First-principles data

## Y4AuAl3 (P4/mmm), (110) surface, 10.1 Å film
PET-MAD-S 1.6 (machine-learned potential) results
surface energy: 1.17 J/m²

## Pt2PdNi6(100) surface (No. 136), 7.7 Å film
optPBE-vdW results
remark: doubtful: it includes the strain energy of another functional's geometry
surface energy: 2.22 J/m²

## Ti2NbBi(112) surface (No. 131)
r2SCAN results
surface energy: 1.41 J/m²

## YMgCo2Ni2(011) surface (No. 44)
r2SCAN results
surface energy: 1.74 J/m²

## YAgCu(110) surface (No. 107), 12.5 Å film
r2SCAN results
surface energy: 1.05 J/m²

## ZrMo2O8 (C2/c), (110) surface
r2SCAN results
surface energy: 0.56 J/m²

## ZrIr (Pm-3m), (110) surface, ending in ZrIr over ZrIr
r2SCAN results
surface energy: 1.36 J/m²

## MgV2Rh3 (P4/mmm), (101) surface, 10.9 Å film
SG4 results
remark: doubtful: it includes the strain energy of another functional's geometry
surface energy: 2.30 J/m²

## La2HfO5(210) surface (No. 62), outermost layer 3 O, subsurface 2 O
r2SCAN results
surface energy: 0.85 J/m²

## chalcopyrite zinc tin phosphide(001) surface (No. 122)
r2SCAN results
surface energy: 0.86 J/m²

## Sr2RhO3(001) surface (No. 71), outermost layer O, subsurface Sr
r2SCAN results
surface energy: 0.75 J/m²

## Sr4HfIr2TaO12 (P-1), (11-2) surface
r2SCAN results
surface energy: 1.48 J/m²

## Ba2Zn(103) surface (No. 139), outermost layer Ba, subsurface Zn
r2SCAN+rVV10 results
surface energy: 0.52 J/m²

## Pt5Au4(110) surface (No. 139), 12.0 Å film
HSE06 results
remark: doubtful: it includes the strain energy of another functional's geometry
surface energy: 1.38 J/m²

## Ca3Au2Ge3 (Cmcm), (130) surface
r2SCAN results
surface energy: 0.80 J/m²

## Ba2Th3CSb3(10-10) surface (No. 193)
r2SCAN results
surface energy: 0.60 J/m²

## Cr3GaC(310) surface (No. 221)
r2SCAN results
surface energy: 1.95 J/m²

## Mg2Cd3TeS4(100) surface (No. 119), outermost layer Mg2Cd3TeS4, subsurface Mg2Cd3TeS4
r2SCAN+rVV10 results
surface energy: 0.56 J/m²

## ScZrTi (P-6m2), (11-20) surface
r2SCAN+rVV10 results
surface energy: 1.78 J/m²

## TiNb10(001) surface (No. 12), 12.3 Å film
HSE06 results
remark: doubtful: it includes the strain energy of another functional's geometry
surface energy: 2.57 J/m²

## AcBiOF4(11-20) surface (No. 156)
r2SCAN results
surface energy: 0.50 J/m²

## FeV3(PO4)6(2-1-16) surface (No. 146)
r2SCAN+U results
remark: perhaps lowered by a distortion
surface energy: 1.03 J/m²

## NbNOF6(11-23) surface (No. 146)
r2SCAN+rVV10 results
remark: perhaps lowered by a distortion
surface energy: 0.21 J/m²

## Y3AlN2(10-10) surface (No. 194)
r2SCAN results
surface energy: 1.08 J/m²